First-principles data

With r²SCAN+rVV10, we obtain for Cs3In2Br9 (space group P63/mmc) a Pugh ratio (K/G) of 1.90, a longitudinal speed of sound of 2.38 km s⁻¹, a transverse sound velocity of 1.32 km s⁻¹, a mean sound velocity vm of 1.48 km s⁻¹, a θ_Debye of 135 K and a theoretical minimum κL of 0.26 W m⁻¹ K⁻¹. With r²SCAN+U, we obtain for KNiP3O9 (space group R3) a Pugh ratio (K/G) of 1.12, a longitudinal speed of sound of 5.74 km s⁻¹, a transverse sound velocity of 3.66 km s⁻¹, a mean sound velocity vm of 4.03 km s⁻¹, a θ_Debye of 490 K and a theoretical minimum κL of 1.2 W m⁻¹ K⁻¹. With r2SCAN, we obtain for Mg2ZrGa (space group P4/mmm) (remark: metallic, and in good metals electrons carry most of the heat) a Pugh ratio (K/G) of 1.43, a longitudinal speed of sound of 5.71 km s⁻¹, a transverse sound velocity of 3.43 km s⁻¹, a mean sound velocity vm of 3.80 km s⁻¹, a θ_Debye of 420 K and a theoretical minimum κL of 0.97 W m⁻¹ K⁻¹. Calculations on olivine-type NaTbGeO4 with r2SCAN yield a Pugh ratio (K/G) of 2.03, a longitudinal speed of sound of 5.42 km s⁻¹, a transverse sound velocity of 2.96 km s⁻¹, a mean sound velocity vm of 3.30 km s⁻¹, a θ_Debye of 408 K and a theoretical minimum κL of 1.1 W m⁻¹ K⁻¹. Calculations on Sc2MgZrC (space group P4/mmm) with r2SCAN (remark: metallic, and in good metals electrons carry most of the heat) yield a Pugh ratio (K/G) of 1.33, a longitudinal speed of sound of 7.32 km s⁻¹, a transverse sound velocity of 4.49 km s⁻¹, a mean sound velocity vm of 4.96 km s⁻¹, a θ_Debye of 549 K and a theoretical minimum κL of 1.3 W m⁻¹ K⁻¹. With r2SCAN, we obtain for LiLaO2 (space group P21/c) a Pugh ratio (K/G) of 2.04, a longitudinal speed of sound of 5.61 km s⁻¹, a transverse sound velocity of 3.06 km s⁻¹, a mean sound velocity vm of 3.41 km s⁻¹, a θ_Debye of 430 K and a theoretical minimum κL of 1.2 W m⁻¹ K⁻¹. Calculations on Ba3Pt2Sn4 (space group C2/m) with r2SCAN (remark: metallic, and in good metals electrons carry most of the heat) yield a Pugh ratio (K/G) of 2.90, a longitudinal speed of sound of 3.05 km s⁻¹, a transverse sound velocity of 1.48 km s⁻¹, a mean sound velocity vm of 1.67 km s⁻¹, a θ_Debye of 158 K and a theoretical minimum κL of 0.34 W m⁻¹ K⁻¹. With r2SCAN, we obtain for Y2Ni4As3P (space group P-4m2) (remark: metallic, and in good metals electrons carry most of the heat) a Pugh ratio (K/G) of 2.58, a longitudinal speed of sound of 5.39 km s⁻¹, a transverse sound velocity of 2.73 km s⁻¹, a mean sound velocity vm of 3.06 km s⁻¹, a θ_Debye of 365 K and a theoretical minimum κL of 0.97 W m⁻¹ K⁻¹. Calculations on La3CTe (space group Pnma) with r²SCAN+rVV10 (remark: metallic, and in good metals electrons carry most of the heat) yield a Pugh ratio (K/G) of 1.76, a longitudinal speed of sound of 3.76 km s⁻¹, a transverse sound velocity of 2.14 km s⁻¹, a mean sound velocity vm of 2.38 km s⁻¹, a θ_Debye of 234 K and a theoretical minimum κL of 0.49 W m⁻¹ K⁻¹. With r2SCAN, we obtain for V3Ga2C (space group P4132) (remark: metallic, and in good metals electrons carry most of the heat) a Pugh ratio (K/G) of 1.65, a longitudinal speed of sound of 7.28 km s⁻¹, a transverse sound velocity of 4.22 km s⁻¹, a mean sound velocity vm of 4.68 km s⁻¹, a θ_Debye of 608 K and a theoretical minimum κL of 1.7 W m⁻¹ K⁻¹. Calculations on CoRhGa2 (space group P4/mmm) with r2SCAN (remark: metallic, and in good metals electrons carry most of the heat) yield a Pugh ratio (K/G) of 2.33, a longitudinal speed of sound of 5.52 km s⁻¹, a transverse sound velocity of 2.88 km s⁻¹, a mean sound velocity vm of 3.23 km s⁻¹, a θ_Debye of 412 K and a theoretical minimum κL of 1.2 W m⁻¹ K⁻¹. With r2SCAN, we obtain for YMg4Rh5 (space group P4/mmm) (remark: metallic, and in good metals electrons carry most of the heat) a Pugh ratio (K/G) of 2.10, a longitudinal speed of sound of 5.23 km s⁻¹, a transverse sound velocity of 2.82 km s⁻¹, a mean sound velocity vm of 3.15 km s⁻¹, a θ_Debye of 374 K and a theoretical minimum κL of 0.96 W m⁻¹ K⁻¹. Calculations on HfNi12Zn2Ga (space group P4/mmm) with r2SCAN (remark: metallic, and in good metals electrons carry most of the heat) yield a Pugh ratio (K/G) of 2.25, a longitudinal speed of sound of 5.64 km s⁻¹, a transverse sound velocity of 2.98 km s⁻¹, a mean sound velocity vm of 3.33 km s⁻¹, a θ_Debye of 440 K and a theoretical minimum κL of 1.3 W m⁻¹ K⁻¹. With r²SCAN+rVV10, we obtain for Ba3Al2S6 (space group C2/c) a Pugh ratio (K/G) of 1.89, a longitudinal speed of sound of 4.26 km s⁻¹, a transverse sound velocity of 2.37 km s⁻¹, a mean sound velocity vm of 2.64 km s⁻¹, a θ_Debye of 263 K and a theoretical minimum κL of 0.56 W m⁻¹ K⁻¹. With r2SCAN, we obtain for LaAgPb (space group P63mc) (remark: metallic, and in good metals electrons carry most of the heat) a Pugh ratio (K/G) of 1.82, a longitudinal speed of sound of 3.46 km s⁻¹, a transverse sound velocity of 1.95 km s⁻¹, a mean sound velocity vm of 2.17 km s⁻¹, a θ_Debye of 213 K and a theoretical minimum κL of 0.45 W m⁻¹ K⁻¹. Calculations on Ca2LaZn (space group I4/mmm) with r2SCAN (remark: metallic, and in good metals electrons carry most of the heat) yield a Pugh ratio (K/G) of 1.56, a longitudinal speed of sound of 3.82 km s⁻¹, a transverse sound velocity of 2.25 km s⁻¹, a mean sound velocity vm of 2.49 km s⁻¹, a θ_Debye of 229 K and a theoretical minimum κL of 0.44 W m⁻¹ K⁻¹.